DFT results

r2SCAN+rVV10 run on VCl₄ [#10] finished: volume of the unit cell (Z = 1) = 115.3 Å³
DFT-HSE06 run on AlP [#194] finished: unit cell volume (Z = 2) = 78.48 Å³, volume per atom = 19.62 Å³
r2SCAN+rVV10 run on LiPd₂Sb [#225] finished: cell volume V (16 atoms) = 249.4 Å³, volume per atom = 15.59 Å³
DFT-r2SCAN run on LiMg₃Rh₂ [#164] finished: volume of the unit cell (Z = 2) = 185.6 Å³